Computed values

Task: estimate the HSE06+SOC result for monoclinic Cd2PSb3Sn2 in C2.
Answer: intrinsic conductivity per unit relaxation time (σ/τ) at room temperature 0.0044 ×10¹⁸ per Ω m s, intrinsic conductivity per unit relaxation time (σ/τ) at T = 600 K 0.15 ×10¹⁸ per Ω m s and intrinsic conductivity per unit relaxation time (σ/τ) at T = 900 K 0.60 ×10¹⁸ per Ω m s

Q: What does HSE06+SOC give for YSe2 in P21/c?
A: The electrical conductivity divided by relaxation time (undoped, third-best conducting axis, 300 K) is 3.2e-05 ×10¹⁸ per Ω m s, the electrical conductivity divided by relaxation time (undoped, third-best conducting axis, 600 K) is 0.014 ×10¹⁸ per Ω m s and the electrical conductivity divided by relaxation time (undoped, third-best conducting axis, 900 K) is 0.12 ×10¹⁸ per Ω m s.

Task: estimate the r2SCAN+SOC result for orthorhombic Au2O3 in Fdd2 (remark: The undoped crystal's own electrons and holes change the coefficient by 10 μV/K or more up to 10¹⁸ per cm³ at 900 K, and the second set's often at heavier doping and lower temperature too. Those values hang on the gap, and on giving electrons and holes the same relaxation time. r2SCAN usually makes a gap too narrow. HSE06 gives these bands a gap of 2.47 eV).
Answer: σa/τ (undoped, 900 K) 0.0071 ×10¹⁸ per Ω m s, undoped electrical conductivity over relaxation time along the b axis at 900 K 0.0054 ×10¹⁸ per Ω m s and intrinsic σ/τ along c at 900 K 0.0056 ×10¹⁸ per Ω m s

Task: estimate the r2SCAN+SOC result for Ga2TeSe2 in Cc.
Answer: undoped electrical conductivity over relaxation time along the best-conducting direction at 900 K 0.00048 ×10¹⁸ per Ω m s, second-largest principal value of intrinsic σ/τ at 900 K 0.00030 ×10¹⁸ per Ω m s and electrical conductivity divided by relaxation time (undoped, third-best conducting axis, 900 K) 0.00030 ×10¹⁸ per Ω m s

Task: estimate the HSE06+SOC result for orthorhombic Ba5F2N4Zr in Amm2.
Answer: intrinsic conductivity per unit relaxation time (σ/τ) at T = 900 K 8.3e-05 ×10¹⁸ per Ω m s

Task: estimate the r2SCAN+SOC result for tetragonal AgCd2GaSe4 in I-42m (remark: The undoped crystal's own electrons and holes change the coefficient by 10 μV/K or more up to 10¹⁸ per cm³ at 900 K, and the second set's often at heavier doping and lower temperature too. Those values hang on the gap, and on giving electrons and holes the same relaxation time. r2SCAN usually makes a gap too narrow. HSE06 gives these bands a gap of 1.39 eV).
Answer: intrinsic conductivity per unit relaxation time (σ/τ) at T = 600 K 0.00091 ×10¹⁸ per Ω m s and intrinsic conductivity per unit relaxation time (σ/τ) at T = 900 K 0.031 ×10¹⁸ per Ω m s

Q: What does r2SCAN+SOC give for orthorhombic FePTa in Pnma (remark: The undoped crystal's own electrons and holes change the coefficient by 10 μV/K or more up to 10²¹ per cm³ at 300 K, up to 10²¹ at 600 K and up to 10²¹ at 900 K, and the second set's often at heavier doping and lower temperature too. Those values, of which some even have their sign reversed, hang on the overlap, and on giving electrons and holes the same relaxation time. r2SCAN can close a real gap. HSE06 gives these bands no gap)?
A: The intrinsic conductivity per unit relaxation time (σ/τ) at room temperature is 65 ×10¹⁸ per Ω m s, the intrinsic conductivity per unit relaxation time (σ/τ) at T = 600 K is 65 ×10¹⁸ per Ω m s and the intrinsic conductivity per unit relaxation time (σ/τ) at T = 900 K is 66 ×10¹⁸ per Ω m s.

Task: estimate the r2SCAN+SOC result for SbSeI in Pnma (remark: The undoped crystal's own electrons and holes change the coefficient by 10 μV/K or more up to 10¹⁸ per cm³ at 900 K, and the second set's often at heavier doping and lower temperature too. Those values hang on the gap, and on giving electrons and holes the same relaxation time. r2SCAN usually makes a gap too narrow. HSE06 gives these bands a gap of 1.81 eV).
Answer: σa/τ (undoped, 900 K) 0.00067 ×10¹⁸ per Ω m s, undoped electrical conductivity over relaxation time along the b axis at 900 K 0.0039 ×10¹⁸ per Ω m s and intrinsic σ/τ along c at 900 K 0.0016 ×10¹⁸ per Ω m s

Task: estimate the r2SCAN+SOC result for orthorhombic GeMgSr in Pnma (remark: The undoped crystal's own electrons and holes change the coefficient by 10 μV/K or more up to 10¹⁹ per cm³ at 600 K and up to 10²⁰ at 900 K, and the second set's often at heavier doping and lower temperature too. Those values, of which some even have their sign reversed, hang on the gap, and on giving electrons and holes the same relaxation time. r2SCAN usually makes a gap too narrow. HSE06 gives these bands a gap of 0.35 eV).
Answer: intrinsic σ/τ along c at room temperature 0.0045 ×10¹⁸ per Ω m s, intrinsic σ/τ along c at 600 K 0.23 ×10¹⁸ per Ω m s and intrinsic σ/τ along c at 900 K 1.3 ×10¹⁸ per Ω m s

Q: What does r2SCAN+SOC give for orthorhombic ordered Hg0.25Zn0.75O in Pmn21 (remark: The undoped crystal's own electrons and holes change the coefficient by 10 μV/K or more up to 10¹⁹ per cm³ at 300 K, up to 10²⁰ at 600 K and up to 10²⁰ at 900 K, and the second set's often at heavier doping and lower temperature too. Those values, of which some even have their sign reversed, hang on the gap, and on giving electrons and holes the same relaxation time. r2SCAN usually makes a gap too narrow. HSE06 gives these bands a gap of 1.22 eV)?
A: The intrinsic conductivity per unit relaxation time (σ/τ) at room temperature is 0.25 ×10¹⁸ per Ω m s, the intrinsic conductivity per unit relaxation time (σ/τ) at T = 600 K is 1.3 ×10¹⁸ per Ω m s and the intrinsic conductivity per unit relaxation time (σ/τ) at T = 900 K is 2.8 ×10¹⁸ per Ω m s.

Q: What does r2SCAN+SOC give for tetragonal Cd2MgTe4Zn in I-4?
A: The σa/τ (undoped, 900 K) is 0.00034 ×10¹⁸ per Ω m s and the intrinsic σ/τ along c at 900 K is 0.00033 ×10¹⁸ per Ω m s.

Q: What does r2SCAN+SOC give for orthorhombic Cu2RbS4V in Ama2 (remark: The undoped crystal's own electrons and holes change the coefficient by 10 μV/K or more up to 10¹⁸ per cm³ at 900 K, and the second set's often at heavier doping and lower temperature too. Those values hang on the gap, and on giving electrons and holes the same relaxation time. r2SCAN usually makes a gap too narrow)?
A: The σa/τ (undoped, 600 K) is 5.6e-05 ×10¹⁸ per Ω m s, the σa/τ (undoped, 900 K) is 0.0063 ×10¹⁸ per Ω m s, the undoped electrical conductivity over relaxation time along the b axis at 600 K is 1.7e-05 ×10¹⁸ per Ω m s, the undoped electrical conductivity over relaxation time along the b axis at 900 K is 0.0014 ×10¹⁸ per Ω m s, the intrinsic σ/τ along c at 600 K is 0.00010 ×10¹⁸ per Ω m s and the intrinsic σ/τ along c at 900 K is 0.011 ×10¹⁸ per Ω m s.